Computed values

In3GaAsSb3 (space group Pm) was studied in HSE06, where its unit cell volume (8 atoms) equals 254.7 Å³.